Sr2CuPdO4 (P4/mmm, tetragonal) was studied in r²SCAN+U, where its net magnetic moment equals 0.00 μB/atom.

Within r²SCAN+U, W3O8 (P2/c, monoclinic) is found to have a net magnetic moment of 0.00 μB/atom.

Within r2SCAN, Ti2FeNiPt2Al2 (P-4m2, tetragonal) is found to have a net magnetic moment of 0.00 μB/atom.

Ag2Zn2F7 (P-1, triclinic) was studied in r2SCAN, where its net magnetic moment equals 0.09 μB/atom.

Ba7SrPb4Ti4O24 (Pmm2, orthorhombic) was studied in r2SCAN, where its net magnetic moment equals 0.00 μB/atom.

Within r2SCAN, AgInMo2O8 (C2, monoclinic) is found to have a net magnetic moment of 0.00 μB/atom.

Sr3Fe2CuO8 (Pmmm, orthorhombic) was studied in r²SCAN-L, where its net magnetic moment equals 0.53 μB/atom.

Co9ZnGa2 (P4/mmm) was studied in PBEsol, where its net magnetic moment equals 1.04 μB/atom.

ScMn6Al2Ge4 (P-6m2) (spins alternating (0001) planes) was studied in PBEsol, where its net magnetic moment equals 0.00 μB/atom.

Within r2SCAN, CaNbNi10 (Pmmm) is found to have a net magnetic moment of 0.31 μB/atom.

Within r2SCAN, Na2NiHfO4 (P2/m, monoclinic) is found to have a net magnetic moment of 0.00 μB/atom.

AgRh2F12 (P-1, triclinic) was studied in r²SCAN+rVV10, where its net magnetic moment equals 0.33 μB/atom.

Within r2SCAN, ZrMnPt2 (Pmmm, orthorhombic) (under biaxial strain of -0.5% in the (001) plane) (remark: not the ground state) is found to have a net magnetic moment of 0.00 μB/atom.

Within r2SCAN, rock-salt LaO (Fm-3m) is found to have a net magnetic moment of 0.00 μB/atom.

NiRhPt6 (P4/mmm, tetragonal) was studied in r2SCAN, where its net magnetic moment equals 0.51 μB/atom.

Within r2SCAN, AuCu3-type PuPd3 (Pm-3m) is found to have a net magnetic moment of 0.00 μB/atom.

Zr2ON2 (P-3m1, trigonal) was studied in r2SCAN, where its net magnetic moment equals 0.00 μB/atom.

Within mBEEF, Sc2VAlO6 (R3) is found to have a net magnetic moment of 0.20 μB/atom.

Co5Al4Si (P4/mmm, tetragonal) was studied in HISS, where its net magnetic moment equals 0.26 μB/atom.

Within PBEsol, CsK2Cr3Te6 (C2/m) (spins alternating (100) planes) is found to have a net magnetic moment of 0.00 μB/atom.

Within r²SCAN+U+rVV10, C8H18N2O12Se2V2 (P-1) is found to have a net magnetic moment of 0.00 μB/atom.

Within r²SCAN+rVV10, BiUS4 (P2/m, monoclinic) is found to have a net magnetic moment of 0.00 μB/atom.

Within TASK, CrCo4Ga3 (P4/mmm, tetragonal) (under 16 GPa) is found to have a net magnetic moment of 0.51 μB/atom. When CoCr0.25Ga0.75 (alloy) at ambient pressure is measured, the saturation moment per atom is 0.35 μB (0 K, quenched, bulk magnetic measurements).

Ti2Ta3C4O (R-3m, rhombohedral) was studied in r2SCAN, where its net magnetic moment equals 0.00 μB/atom.

NaFe2PtO4 (P-3m1) was studied in r²SCAN+U, where its net magnetic moment equals 0.00 μB/atom.

Within r2SCAN, MgRuGa (Pmmm) is found to have a net magnetic moment of 0.00 μB/atom.

Ag2MnCl4 (I-4) was studied in TASK, where its net magnetic moment equals 0.71 μB/atom.

Within r2SCAN, Cs2KAgF6 (Fm-3m, cubic) is found to have a net magnetic moment of 0.00 μB/atom.

Within r²SCAN+U, Cu3(OH)2F4 (P21/c) is found to have a net magnetic moment of 0.00 μB/atom.

RbBa2ReO6 (P21/c) was studied in r2SCAN, where its net magnetic moment equals 0.00 μB/atom.

Within r²SCAN+U, K2ZnNiF6 (Fm-3m, cubic) is found to have a net magnetic moment of 0.00 μB/atom.

Within r2SCAN, Sc2ZrAu3 (P2/m, monoclinic) is found to have a net magnetic moment of 0.15 μB/atom.